r2SCAN+rVV10 gives the (111) facet of Y2Ga (space group Pnma) (remark: perhaps lowered by a distortion) a surface energy of 1.32 J/m2.
r2SCAN predicts that HfTaMnFe (space group P4mm) has a resistivity times mean free path along worst axis of 33.9 ×10⁻¹⁶ Ω m².
r2SCAN gives Ta3Ru4Zn (space group P4/mmm) a resistivity times mean free path along worst axis of 20.2 ×10⁻¹⁶ Ω m².
r2SCAN+U predicts that MgNiPdO4 (space group Imma) has a distance to the next valence band of its spin of 0.31 eV.
r2SCAN predicts that LaMg2N2 (space group P-3m1) has a wavelength (dip in reflectance) of 580 nm and a reflectance (dip in reflectance) of 13 %.
r2SCAN+U gives Mn3SiS2F6 (space group C2) (at 300 K) a frequency below which heat is carried (50%) of 62 cm-1 and a frequency below which heat is carried (90%) of 281 cm-1.
r2SCAN shifted to the HSE06 gap predicts that KGaS2 (space group C2/c) has a refractive index at long wavelengths of 2.05, an electronic permittivity of 4.19, a refractive index at 589 nm of 2.11, a birefringence at long wavelengths of 0.018, a birefringence at 589 nm of 0.025 and a Abbe number of 22.
r2SCAN with HSE06 band edges predicts that selenium-site nitrogen (N_Se) in Mg6Se5S (space group C2/m) (4g site at (0, 0.33, 0)) has a unpaired electrons (charge +2) of 1, a unpaired electrons (charge +1) of 0.00 and a unpaired electrons (charge -1) of 0.00.
r2SCAN gives Sc2Se2S (space group Immm) (T = 300 K) a lattice thermal conductivity within one 100 nm grain (a) of 7.3 W/(m K), a lattice thermal conductivity within one 100 nm grain (b) of 6.9 W/(m K) and a lattice thermal conductivity within one 100 nm grain (c) of 2.6 W/(m K).
r2SCAN predicts that Sc8Ag (space group I4/mmm) has a nearest neighbours (Sc–Ag) of 3.03 Å and a nearest neighbours (Sc–Sc) of 3.10 Å.
r2SCAN+U gives a neutral iron-site vacancy (V_Fe) in brownmillerite-type dicalcium ferrite (Wyckoff position 4a at (0, 0, 0), Fe-rich limit) a change of net moment of 2 μB.
a learned potential, on a structure that the potential relaxed and DFT didn't predicts that LiLa2Ga2Ge2 (space group Cmcm) has a volume by a learned potential, on a structure that it relaxed and DFT didn't of 22.01 Å³ per atom, a formation energy by a learned potential, on a structure that it relaxed and DFT didn't of -0.707 eV per atom and an energy above rivals by a learned potential, on a structure that it relaxed and DFT didn't of 66 meV per atom.